Computed values

Compound  Space group  Functional  Result
monoclinic CoNbHfSi2  C2/m  PBEsol+DMFT  electronic heat capacity coefficient γ 7.980 mJ/(mol K²)
AgAsTeO6  P-31c  r²SCAN  isochoric heat capacity (50 K) 33.3 J/(mol K); isochoric heat capacity (100 K) 66.6 J/(mol K); isochoric heat capacity (200 K) 125.1 J/(mol K); isochoric heat capacity (298 K) 162.9 J/(mol K); isochoric heat capacity (600 K) 204.3 J/(mol K); isochoric heat capacity (1000 K) 216.9 J/(mol K)